With PBEsol+DMFT, we obtain for Re2S4Se2Ti in No. 156 an electronic heat capacity coefficient of 12.834 mJ/(mol K²).
With PBEsol+DMFT, we obtain for AuMg4Rh in No. 10 an electronic heat capacity coefficient of 5.466 mJ/(mol K²).